[r²SCAN] WTiSn2Se8 (tungsten titanium tin selenide) in C2/m, (001)-plane biaxial strain: -1%: longest Sn–neighbour distance in the first coordination sphere = 2.742 Å, strain perpendicular to the (001) plane = 0.470 %